## monoclinic P4V (space group C2/c, no. 15)
DFT-r2SCAN results
specific heat (300 K): 0.593 J/g·K